Task: estimate the r²SCAN+U result for CaAg2CoF6 [P21/c, monoclinic].
Answer: magnetization M 0.30 μB/atom

Q: What does DFT-PBEsol give for Ta2S5 [C2/c, monoclinic]?
A: The V/N is 20.4 A^3/atom.

Task: estimate the DFT-r2SCAN result for Ti2Fe3Al [P4/mmm, tetragonal].
Answer: V/N 12.3 A^3/atom

Q: What does r²SCAN+rVV10 give for NH4Al(BH4)4 [Fddd, orthorhombic]?
A: The energy above the convex hull is 6 meV/atom, the cohesive energy Ec is 3.27 eV atom⁻¹ and the ρ is 0.80 g/cm3.

Task: estimate the DFT-r2SCAN result for CsOs(PO4)2 [P-3, trigonal].
Answer: formation energy per atom -2.02 eV atom⁻¹

Task: estimate the HSE06 + SOC result for electron carriers in ordered Cd0.5Zn0.5Te [P3m1, trigonal].
Answer: S (600 K, doping 1e+18 cm⁻³) -310 μV K⁻¹, S (600 K, doping 1e+19 cm⁻³) -137 μV K⁻¹ and S (600 K, doping 1e+20 cm⁻³) -45 μV K⁻¹

Task: estimate the DFT-r2SCAN result for ordered Mg0.6Hg0.4Te [R3m, rhombohedral].
Answer: lowest ω_opt(Γ) (< 0 if imaginary) 16.69 1/cm

Task: estimate the r²SCAN+U result for MgMnSiO4 olivine.
Answer: cv at 298 K 0.710 J/g·K

Q: What does r²SCAN+rVV10 give for a Pnnm CuSe2(010)/P63mc ZnO(11-20) stack (remark: this method failed a lab check: work of separation)?
A: The ideal work of separation (W_sep) is 0.54 J m⁻².

Q: What does r²SCAN+rVV10 give for C14H15ClCuN2O7 [P-1, triclinic]?
A: The Cl quadrupolar coupling magnitude is 25.9 MHz and the highest Cl NQR frequency is 13.0 MHz.

Q: What does DFT-r2SCAN give for Zr2NiPdAg2In2 [P-4m2, tetragonal]?
A: The volume-specific absorption cross-section σ_abs/V of a small sphere in H₂O (400–700 nm) is 14 μm²/μm³ and the volume-specific absorption cross-section σ_abs/V of a small sphere in H₂O (700–1350 nm) is 6.0 μm²/μm³.

Task: estimate the r²SCAN+U result for Nd2Mo2O7 [I41/a, tetragonal].
Answer: formation energy per atom -2.89 eV atom⁻¹

Task: estimate the DFT-PBEsol result for Ga2Te5 [I4/m, tetragonal] (uniaxial [001] strain of +1.2%).
Answer: lowest ω_opt(Γ) (< 0 if imaginary) 58.94 1/cm

Q: What does DFT-r2SCAN give for LaMgNi10 [Pmmm, orthorhombic]?
A: The La 5d PDOS at EF (states/eV/La atom) is 0.25, the La 4f PDOS at EF (states/eV/La atom) is 0.048 and the Ni 3d PDOS at EF (states/eV/Ni atom) is 0.79.

Q: What does r²SCAN+SOC give for NbRhAu [I4mm]?
A: The electronic DOS in a window of about ±0.4 eV centered on the Fermi energy is 0.564 states/eV per atom.

Q: What does r²SCAN+rVV10 give for amorphous As17Se53Te30 (remark: a learned potential made the glass)?
A: The mass density is 4.834 g/cm3, the modulus of elasticity in tension is 16.268 GPa, the mean coordination number ⟨r⟩ is 2.226, the bond length (mean) is 2.526 angstrom and the formation energy is 0.051 eV atom⁻¹.